First-principles data

optB88-vdW run on monoclinic C1 Ge4 Sn1 (space group C2, monoclinic) finished: unit cell volume (Z = 4) = 526.1 Å³, volume per atom = 21.92 Å³
r2SCAN meta-GGA run on tetragonal As4 Cd1 Si2 Zn1 (space group I-4, tetragonal) finished: unit cell volume = 363.3 Å³, number of formula units Z = 2
r2SCAN meta-GGA run on trigonal Ba1 O6 Os2 (space group P-31m, trigonal) finished: unit cell volume = 137.2 Å³, number of atoms in the cell = 9, volume per atom = 15.25 Å³
GGA-PBEsol run on monoclinic Ag1 Cu1 Hf1 P2 (space group Cm, monoclinic) finished: unit cell volume = 165.1 Å³, number of atoms in the cell = 10
PET-OMat (a learned potential that was trained on PBE), at its own relaxed structure and not DFT's run on cassiterite (SnO2) finished: unit cell volume = 75.78 Å³, number of atoms in the cell = 6
r2SCAN meta-GGA run on Ag15HgMoO4(AsO4)(SO4)2Te4 (space group P1) finished: unit cell volume (Z = 1) = 684.8 Å³
GGA-PBEsol run on monoclinic As5 In6 P1 (space group Pm, monoclinic) finished: unit cell volume = 333.2 Å³, number of formula units Z = 1, volume per atom = 27.76 Å³
PET-OMAD-S (machine-learned potential) run on tetragonal Ge1 Sb1 Sc1 Te4 (space group I-4m2, tetragonal) finished: unit cell volume = 411.0 Å³, number of atoms in the cell = 14
r2SCAN meta-GGA run on orthorhombic Au2 O4 Zn1 (space group Fddd, orthorhombic) finished: unit cell volume = 766.1 Å³, number of atoms in the cell = 56, volume per atom = 13.68 Å³
DFT-LDA run on SrO (space group P4/nmm) finished: unit cell volume = 61.57 Å³, number of formula units Z = 2, volume per atom = 15.39 Å³
r2SCAN meta-GGA run on tetragonal C1 Hf2 N1 (space group I41/amd, tetragonal) finished: unit cell volume (16 atoms) = 192.8 Å³
r2SCAN meta-GGA run on tetragonal Fe1 Ru2 (space group I4/mmm, tetragonal) finished: unit cell volume = 78.76 Å³, number of atoms in the cell = 6, volume per atom = 13.13 Å³
GGA-PBEsol run on tetragonal Al1 Au1 Se2 (space group P42/m, tetragonal) finished: unit cell volume = 217.9 Å³, number of formula units Z = 2
r2SCAN meta-GGA run on Be4O2(CON2) (space group Amm2) finished: unit cell volume (20 atoms) = 143.6 Å³
PET-OMAD-S (machine-learned potential) run on orthorhombic Sc2 Se3 (space group Fddd, orthorhombic) finished: unit cell volume = 1857 Å³, number of formula units Z = 16, volume per atom = 23.21 Å³
r2SCAN meta-GGA run on monoclinic Cs1 O6 Y1 Zr2 (space group Cm, monoclinic) finished: unit cell volume = 408.2 Å³, number of atoms in the cell = 20, volume per atom = 20.41 Å³
rVV10 run on monoclinic CH3F (space group P21/c, monoclinic) finished: unit cell volume (20 atoms) = 175.6 Å³
mBEEF run on CsKMg2SbAs (space group Imm2) finished: unit cell volume (24 atoms) = 789.2 Å³
r2SCAN meta-GGA run on trigonal Mg6 S1 Se2 Te3 (space group P31m, trigonal) finished: unit cell volume = 349.0 Å³, number of atoms in the cell = 12
GGA-PBEsol run on tetragonal Ca1 Mn1 Ru1 Si2 (space group I-4m2, tetragonal) finished: unit cell volume (Z = 2) = 161.5 Å³
r2SCAN meta-GGA run on trigonal Gd1 Y2 Zn3 (space group P-3m1, trigonal) finished: unit cell volume = 136.6 Å³, number of formula units Z = 1
r2SCAN meta-GGA run on cubic Ag1 Ta3 (space group Pm-3n, cubic) finished: unit cell volume = 141.7 Å³, number of atoms in the cell = 8
r²SCAN+U+rVV10 run on monoclinic Cl2 H6 Mn1 N2 (space group C2/m, monoclinic) finished: unit cell volume (22 atoms) = 247.7 Å³, volume per atom = 11.26 Å³
rev-vdW-DF2 run on rhombohedral Sb2 Sn1 Te4 (space group R-3m, rhombohedral) finished: unit cell volume (hexagonal axes, Z = 3) = 684.3 Å³
GGA-PBEsol run on Pb5C4Ge (space group I-4m2) finished: unit cell volume = 416.7 Å³, number of atoms in the cell = 20, volume per atom = 20.83 Å³
GGA-PBE run on Ru2PtCoAl2 (space group P4mm) finished: unit cell volume (6 atoms) = 81.08 Å³
r²SCAN+D3(BJ) run on tetragonal Se3 W1 (space group P4/ncc, tetragonal) finished: unit cell volume = 457.2 Å³, number of formula units Z = 4
r²SCAN+rVV10 run on monoclinic Ag1 Br4 Ca1 Cs1 (space group P21/m, monoclinic) finished: unit cell volume = 466.8 Å³, number of atoms in the cell = 14
GGA-PBEsol run on rock-salt GeC finished: unit cell volume (8 atoms) = 82.13 Å³
GGA-PBEsol run on L10 NiFe finished: unit cell volume (2 atoms) = 21.51 Å³, volume per atom = 10.75 Å³
r²SCAN+rVV10 run on Cs2SiAsP (space group C2/m) finished: unit cell volume (20 atoms) = 670.8 Å³
GGA-PBEsol run on trigonal C4 Hg2 Ta3 Zr2 (space group P-3m1, trigonal) finished: unit cell volume (11 atoms) = 154.4 Å³, volume per atom = 14.04 Å³